compound, symmetry, theory, result
Au5Pt, No. 65, PBEsol, conventional cell volume 199.6 Å³; number of formula units Z 2; volume per atom 16.63 Å³
Sn2Hf, No. 63, r2SCAN, unit-cell volume (12 atoms) 272.5 Å³